formula & symmetry & system & functional & result \\
\hline
ScZn2Al2 & I4/mmm & - & r²SCAN & mean Bader basin volume V$_{Bader}$ of Sc 12.9 Å3; mean Bader basin volume V$_{Bader}$ of Zn 24.1 Å3; mean Bader basin volume V$_{Bader}$ of Al 12.0 Å3 \\
Ba$_{3}$Hf$_{2}$O$_{7}$ & I4/mmm & hydrogen at an interstitial site (H$_{\mathrm{i}}$) & r2SCAN with HSE06 band edges & (+1/-1) level relative to the valence band maximum 3.27 eV; (+1/-1) level's depth below the conduction band minimum 1.92 eV \\
SrPtIn$_{2}$ & Cmcm & - & r²SCAN & free-carrier plasma energy without interband screening 4.29 eV; smallest principal Drude plasma energy ħω_p 3.42 eV; first (lowest) plasmon energy 11.24 eV; localized surface plasmon resonance quality factor −ε$_{1}$/ε$_{2}$ at 633 nm 0.10; solar absorptance α$_{s}$ (opaque) 42 %; visible light transmittance of a 10 nm film 29 % \\
InAlWO6 & P-31c & T/K = 300 & r²SCAN & frequency at 50% cumulative lattice thermal conductivity 71 cm-1; frequency at 90% cumulative lattice thermal conductivity 178 cm-1 \\